PET-OMat-S (machine-learned potential) run on rock-salt LaS (Fm-3m) finished: unit cell volume = 203.2 Å³, number of formula units Z = 4, volume per atom = 25.39 Å³
r2SCAN+U run on KZrVF6 (F-43m, No. 216) finished: cell volume V (36 atoms) = 587.9 Å³
r2SCAN-L run on ordered Rb0.8Li0.2H (R-3m, No. 166) finished: cell volume V (hexagonal axes, 30 atoms) = 665.9 Å³, volume per atom = 22.20 Å³
PBEsol run on CsNaSe (P4/nmm, No. 129) finished: cell volume V = 195.6 Å³, number of formula units Z = 2